crystal; space group; functional; result
K₃PdRh₃O₈; R3̄m, no. 166; r2SCAN meta-GGA; "nearest-neighbour Pd–O distance 2.05 Å; nearest-neighbour Rh–O distance 2.06 Å; nearest-neighbour K–O distance 2.65 Å"
Y₂ZrC₃; P3̄m1, no. 164; optB86b-vdW; calculated E_gap 0.00 eV
Ag₂PtF₆; R3̄, no. 148; r2SCAN+rVV10 shifted to the HSE06 gap; "RI at 589 nm (polarization ⊥ c) 1.86; refractive index n in the crystallographic c direction at λ = 589 nm 1.75"
ordered Sn₀.₂₅Ge₁.₇₅C; P3m1, no. 156; PET-MAD-S 1.6 (machine-learned potential); volume per atom 15.9 Å³/atom